First-principles data

[r2SCAN+rVV10] Pb3EuCl8 (R-3m): V/N = 30.0 Å^3/atom
[r2SCAN meta-GGA] CaBi2O4 (Fdd2) (remark: has imaginary modes; without LO-TO splitting): ω_max(Γ) = 558 cm⁻¹
[r2SCAN with HSE06 band edges] Ba4Sn3O10 (I4/mmm), Sn(Ba), Wyckoff site 4e at 0, 0, 0.3, growth conditions giving the lowest defect formation energy (remark: further charges may be stable): formation energy E_f of the defect with charge +2 for a Fermi level at the top of the valence band = -2.37 eV, formation energy E_f of the defect with charge 0 for a Fermi level at the top of the valence band = 1.73 eV
[r2SCAN meta-GGA] La3InSn4 (Fmm2): stiffness matrix element C44 = 31.6 GPa, stiffness matrix element C55 = 31.3 GPa, stiffness matrix element C66 = 43.4 GPa
[HSE06 hybrid DFT] SrTiSb2 (11-20) (R-3m), 8.2 Å thin film (remark: doubtful: this k-mesh is coarse for a metal): surface electron affinity = 3.37 eV
[r2SCAN meta-GGA] Pb2NpO5 (Immm): shortest Np–O bond length = 2.05 Å, shortest Pb–O bond length = 2.39 Å
[rev-vdW-DF2] V2MoSe2Te4 (P3m1), keeping the Nb2MoSe2Te4 lattice: calculated band gap = 0.00 eV
[r2SCAN meta-GGA] Ti3O3N2 (Cmcm): fixed-lattice el-ph contribution to dE_g/dT at 300 K = -0.01 meV/K, explicit (electron-phonon) part of the zero-point shift of Eg = -247 meV, constant-volume vibrational band-gap renormalisation at 300 K = -236 meV
[r2SCAN meta-GGA] KCd2AtO6 (R3): V/N = 15.2 Å^3/atom
[DFT (PBEsol)] Ag2NaInI4 (P2/m), keeping the K2NaInI4 lattice: lowest q = 0 optical phonon frequency ν_opt (minus sign if imaginary) = -53.31 cm⁻¹, average ε∞ = 5.440, orientationally averaged refractive index in the long-wavelength limit = 2.332
[r2SCAN meta-GGA] Sc5Al (Cmmm): stiffness matrix element C11 = 95.8 GPa, stiffness matrix element C12 = 43.7 GPa, stiffness matrix element C13 = 46.7 GPa, stiffness matrix element C22 = 101 GPa, stiffness matrix element C23 = 45.6 GPa, stiffness matrix element C33 = 93.1 GPa
[HSEsol] SrTeO4 (I41/a), neutral O interstitial, 24-atom cell: calculated largest energy gap near the Fermi level = 2.791 eV, calculated energy of the lowest unoccupied state relative to the highest occupied state = 2.791 eV
[HSE06 + spin-orbit coupling] BaPd2P4 (I4/mmm), mobile holes (h⁺): Seebeck coefficient S at T = 300 K and doping concentration 1e+18 cm⁻³ = 24 uV/K, Seebeck coefficient S at T = 300 K and doping concentration 1e+19 cm⁻³ = 24 uV/K, Seebeck coefficient S at T = 300 K and doping concentration 1e+20 cm⁻³ = 24 uV/K, Seebeck coefficient S at T = 300 K and doping concentration 1e+21 cm⁻³ = 18 uV/K
[HSE06 hybrid DFT] V2BC (Amm2): transverse elastic wave velocity in the polycrystal = 6.225 km s⁻¹, elastic-constant Debye temperature TD = 1008 K
[r2SCAN meta-GGA] glassy cobalt-gallium-zirconium (61 at.% Co, 20 at.% Ga and 19 at.% Zr) (remark: a learned potential made the glass): density = 8.166 g/cm^3, formation energy = -0.138 eV/atom
[HSE06 hybrid DFT] Al2Te5 (C2/m), interstitial H: (+1/−1) level relative to the valence band maximum = 0.53 eV, (+1/−1) level's depth below the conduction band minimum = 0.90 eV